Simulation summary

Formula	Symmetry	Functional	Remark	Magnetic moment per formula unit [μB]
trigonal Cl9 Cr2 K1 Rb3	P3̄m1	r²SCAN+U+rVV10	-	7.00
rhombohedral Pt1 S7 Te1 V3	R3m	rMGGAC	another spin order may be lower	3.55
tetragonal Hg3 Ir1 Tm4	P4/mmm	r2SCAN	4f moments left out	0.00
orthorhombic B1 F7 Pb2	Fdd2	PBE	-	0.00
orthorhombic Ce2 Cu2 Hg1	Cmmm	r2SCAN	the magnetic order is undecided	2.51
rhombohedral Mn1 Ni1 Se3	R3̄	HSE06	not the ground state; doubtful	2.15
orthorhombic In9 Nd11 Ni4	Cmmm	r2SCAN	4f moments left out	0.00
orthorhombic MnAl₆	-	r2SCAN	-	0.00
Sr4AuGa	P4/mmm	r²SCAN+rVV10	-	0.00
TiTa3N4	P-6m2	r2SCAN	-	0.65
D019 Fe3Sn	P63/mmc	r2SCAN	-	7.89
trigonal Ag1 Co3 Cu2	P3m1	optB88-vdW	another spin order may be lower	4.73